First-principles data

We ran r2SCAN+rVV10 with HSE06 band edges on Fm-3m BaF2(110) on F-43m GaSb(110) and found that its VBO (BaF2 − GaSb) is -6.36 eV and its CBO (BaF2 − GaSb) is 1.86 eV.

When SrGa2As2O (space group R3m) is calculated with r2SCANh, the calculated E_g^dir is 1.89 eV, the calculated band gap with SOC is 1.79 eV, the mass per unit volume is 5.11 g/cm³ and the energy above the lowest-energy combination of other phases is 10 meV/atom.

We ran r²SCAN on Au2PdAl (space group Cmcm) and found that its worst-axis resistivity scaling figure of merit ρ_0 × λ is 14.7 ×10⁻¹⁶ Ω m².

When MgGaAlSiN4 (space group I-4) is calculated with HSE06, the calculated bandgap energy is 4.50 eV.

We ran r2SCAN+rVV10 on KHo2CuSe4 (space group Cmcm) and found that its specific heat c_v at 298 K is 0.257 J g⁻¹ K⁻¹.

When a neutral O vacancy (4-fold site) in LiRuBi2O6 (space group P21/c) (40-atom cell) is calculated with HISS (remark: not the ground state), the calculated max. energy gap near E_F is 1.424 eV, the calculated energy gap between occupied and unoccupied states is 1.424 eV, the net spin magnetisation per cell is 10 Bohr magnetons and the highest spin moment of any atom is 1.860 Bohr magnetons.

When BaGa4Al3 (space group P4/mmm) is calculated with r²SCAN, the ħω_p (intraband, unscreened) is 5.66 eV, the minimum unscreened ħω_p over polarizations is 2.52 eV, the lowest plasmon energy is 12.51 eV, the plasmonic quality factor −ε_1/ε_2 at 633 nm is 0.15, the percentage of solar radiation absorbed by an opaque slab is 31 % and the visible light transmission (VLT) through a 10 nm film is 16 %.

We ran r²SCAN on Hf4Zr3N (space group C2) and found that its mass per unit volume is 10.31 g/cm³, its energy above the lowest-energy combination of other phases is 19 meV/atom, its E_coh per atom is 6.44 eV atom⁻¹ and its N(E_F) is 0.57 per eV per atom.

When SrMg6Zn6 (space group Immm) is calculated with r²SCAN, the interband imaginary permittivity ε″ at 3 eV is 7.1 and the interband imaginary permittivity ε″ at 5 eV is 2.1.

When a sheet of InGaTe2 is calculated with HISS (remark: doubtful), the electron affinity χ is 3.67 eV.

We ran HSEsol on Al2BiSbTe4 (space group P2/m) (at 3 GPa) and found that its N(E) within ~0.2 eV of E_F is 0.360 states/eV per atom.

When RuS2 (space group P42/mnm) is calculated with r²SCAN, the lowest optical-branch frequency at the BZ center (negative for an imaginary mode) is -32.45 cm^-1.

We ran r²SCAN on U2Co3Si (space group P63/mmc) and found that its calculated bandgap energy is 0.00 eV.

When positive charge carriers (holes) in BaYGe4N7 (space group P63mc) is calculated with r2SCAN + spin-orbit coupling, the (PF/τ)_max (300 K) is 19 ×10¹⁰ W/(m K² s), the (PF/τ)_max (600 K) is 28 ×10¹⁰ W/(m K² s) and the (PF/τ)_max (900 K) is 35 ×10¹⁰ W/(m K² s).

When C15 Laves phase CeIr2 is calculated with rVV10, the enthalpy of formation is -0.78 eV atom⁻¹.

We ran r²SCAN on LaRhAuGa2 (space group P4/nmm) and found that its reflectivity for light of wavelength 450 nm is 51 %, its reflectivity for light of wavelength 550 nm is 57 %, its reflectivity for light of wavelength 633 nm is 55 % and its reflectivity for light of wavelength 650 nm is 55 %.

When Ni2SnGe (space group Pbcm) is calculated with r²SCAN, the Ni 3d contribution to N(E_F) in states per eV per Ni atom is 0.53, the Sn 5s contribution to N(E_F) in states per eV per Sn atom is 0.074, the Sn 5p contribution to N(E_F) in states per eV per Sn atom is 0.31, the Ge 4s contribution to N(E_F) in states per eV per Ge atom is 0.043 and the Ge 4p contribution to N(E_F) in states per eV per Ge atom is 0.37.

When a neutral Si vacancy (next to 4 Ge) in Ge10Si3C3 (space group P3m1) (48-atom cell) is calculated with LDA (remark: doubtful: a label or description may not fit the structure that was computed), the N(E) within ~0.4 eV of E_F is 0.179 states/eV per atom.

When Li2Mg2Si4O11 (space group P-1) is calculated with r²SCAN, the average Bader volume per Li atom is 3.3 Å³, the average Bader volume per Mg atom is 4.9 Å³, the average Bader volume per Si atom is 2.8 Å³ and the average Bader volume per O atom is 16.0 Å³.

We ran r²SCAN on CaIrIn2Al2 (space group Pmma) and found that its Al 3p orbital occupancy per atom is 2.2 and its DOS-weighted average of E − E_F over occupied Al 3p states is -3.81 eV.

We ran r2SCAN with HSE06 band edges on Li_Mg in BaMgO2 (space group Cmcm) (remark: further charges may be stable) and found that its number of unpaired electrons (q = 0) is 1 and its number of unpaired electrons (q = -1) is 0.00.

When CaAsP (space group Pm) (600 K) is calculated with r²SCAN, the frequency at which the normalised accumulated lattice thermal conductivity for 100 nm crystallites reaches 50% is 74 cm^-1 and the frequency at which the normalised accumulated lattice thermal conductivity for 100 nm crystallites reaches 90% is 163 cm^-1.

When Mn2(SO4)3 (space group R-3) (300 K) is calculated with r2SCAN+U, the isochoric heat capacity per unit volume is 2.08 MJ/(m³ K).

When La2NTeF (space group I-4m2) is calculated with HSE06, the calculated E_g^dir is 2.77 eV, the calculated band gap with SOC is 2.43 eV and the calculated direct band gap with SOC is 2.50 eV.